Simulation summary

BaCa$_2$F$_6$ (Immm)
functional: HSE06
formation energy: -4.02 eV per atom